DFT results

Formula & Method & Remark & Hole barrier height [eV] \\
\hline
ReRu on amorphous HfSiO4 & r²SCAN with HSE06 band edges & a learned potential made the glass; doubtful & 4.359 \\
largely disordered Zr$_{3}$Al/ZrO$_{2}$ interface, with 7 interfacial O atoms per nm² & r²SCAN with HSE06 band edges & a learned potential made the glass; doubtful & 4.406 \\